{"compound": "FeAu3Cl6", "space_group": "R-3", "method": "r2SCAN+U+rVV10", "conventional cell volume (hexagonal axes) [Å³]": 689.4, "number of formula units Z": 3}
{"compound": "Sc₄FeTe", "space_group": "C2/c", "method": "r2SCAN meta-GGA", "conventional cell volume [Å³]": 532.2, "number of formula units Z": 4}
{"compound": "HfCuZn₂", "space_group": "Cmcm", "method": "r2SCAN meta-GGA", "conventional cell volume (16 atoms) [Å³]": 245.0}
{"compound": "purple plague (AuAl₂)", "space_group": "Fm3̄m", "method": "DFT (PBEsol)", "conventional cell volume (Z = 4) [Å³]": 217.3}
{"compound": "C2GeSi", "space_group": "C2/m", "method": "PBE+D3", "conventional cell volume (16 atoms) [Å³]": 180.5, "volume per atom [Å³]": 11.28}
{"compound": "Zn₂Fe₂Nb₂O₉", "space_group": "Cc", "method": "PBE+U", "conventional cell volume (Z = 4) [Å³]": 703.2}
{"compound": "B3GaAlSb5", "space_group": "R3m", "method": "DFT (PBEsol)", "conventional cell volume (hexagonal axes, 30 atoms) [Å³]": 656.7, "volume per atom [Å³]": 21.89}
{"compound": "SrIr₂Si₂", "space_group": "P4/nmm", "method": "r2SCAN meta-GGA", "conventional cell volume (10 atoms) [Å³]": 176.1}
{"compound": "Li2Pb2Se3", "space_group": "C2/m", "method": "PET-OMat-S (machine-learned potential)", "conventional cell volume [Å³]": 376.0, "number of atoms in the cell": 14}
{"compound": "K2MoO4", "space_group": "C2/m", "method": "r2SCAN meta-GGA", "conventional cell volume (28 atoms) [Å³]": 506.2}
{"compound": "AgGa7", "space_group": "Fm-3m", "method": "HSE12", "conventional cell volume (Z = 4) [Å³]": 578.3}
{"compound": "Hf₃S₄Se₂", "space_group": "P3̄m1", "method": "SevenNet-0+D3(BJ) (machine-learned potential)", "conventional cell volume (Z = 1) [Å³]": 199.4}
{"compound": "RhIrAl2", "space_group": "Fm-3m", "method": "DFT (PBEsol)", "conventional cell volume [Å³]": 212.0, "number of formula units Z": 4, "volume per atom [Å³]": 13.25}
{"compound": "AgCuIn₂Te₄", "space_group": "I4̄2m", "method": "r2SCAN+D3(BJ)-ATM", "conventional cell volume (16 atoms) [Å³]": 506.6}
{"compound": "BAs", "space_group": "P63/mmc", "method": "rev-vdW-DF2", "conventional cell volume [Å³]": 72.84, "number of atoms in the cell": 4, "volume per atom [Å³]": 18.21}
{"compound": "ScMnPt6", "space_group": "Fm-3m", "method": "r2SCAN meta-GGA", "conventional cell volume [Å³]": 492.8, "number of atoms in the cell": 32}
{"compound": "KGaPH", "space_group": "P3m1", "method": "HSE06 hybrid DFT", "conventional cell volume (4 atoms) [Å³]": 80.72, "volume per atom [Å³]": 20.18}
{"compound": "SrLa2", "space_group": "I4/mmm", "method": "PET-OMat-S (machine-learned potential)", "conventional cell volume (Z = 2) [Å³]": 252.1}
{"compound": "Cd3S2Te", "space_group": "P63mc", "method": "HSE06 hybrid DFT", "conventional cell volume [Å³]": 342.6, "number of formula units Z": 2, "volume per atom [Å³]": 28.55}
{"compound": "Na₂SnMoN₄", "space_group": "I4̄", "method": "r2SCAN meta-GGA", "conventional cell volume [Å³]": 247.4, "number of formula units Z": 2}
{"compound": "Pb2ZrTiO6", "space_group": "Pmm2", "method": "DFT (PBE)", "conventional cell volume [Å³]": 143.4, "number of atoms in the cell": 10}
{"compound": "Zr3Zn", "space_group": "I4/mmm", "method": "DFT (PBEsol)", "conventional cell volume (8 atoms) [Å³]": 158.5}
{"compound": "IrAl₅", "space_group": "R3̄c", "method": "revPBE", "conventional cell volume (hexagonal axes) [Å³]": 558.2, "number of formula units Z": 6, "volume per atom [Å³]": 15.51}
{"compound": "NbMn₆Ir₆", "space_group": "Cmmm", "method": "r2SCAN meta-GGA", "conventional cell volume (Z = 4) [Å³]": 745.7}
{"compound": "RhCu₆", "space_group": "R3̄m", "method": "DFT (PBEsol)", "conventional cell volume (hexagonal axes) [Å³]": 247.5, "number of formula units Z": 3, "volume per atom [Å³]": 11.79}
{"compound": "NaNbN₂", "space_group": "Pna2₁", "method": "r2SCAN meta-GGA", "conventional cell volume [Å³]": 248.2, "number of atoms in the cell": 16, "volume per atom [Å³]": 15.51}
{"compound": "Hg2HfI6", "space_group": "P1", "method": "vdW-DF3-opt2", "conventional cell volume (9 atoms) [Å³]": 371.4}
{"compound": "ZrRuNiIn", "space_group": "F4̄3m", "method": "DFT-LDA", "conventional cell volume (Z = 4) [Å³]": 250.2}
{"compound": "C₁₉H₁₀AuClF₄NPS", "space_group": "P1̄", "method": "r2SCAN+rVV10", "conventional cell volume (Z = 2) [Å³]": 914.3, "volume per atom [Å³]": 12.03}
{"compound": "CaCu5-type YCo₅", "method": "r2SCAN meta-GGA", "conventional cell volume (Z = 1) [Å³]": 82.40}
{"compound": "CaSc₂SnO₆", "space_group": "R3", "method": "DFT (PBEsol)", "conventional cell volume (hexagonal axes, Z = 3) [Å³]": 369.6}
{"compound": "Ba₂SiP₄", "space_group": "I4̄2d", "method": "r2SCAN+rVV10", "conventional cell volume [Å³]": 721.3, "number of formula units Z": 4}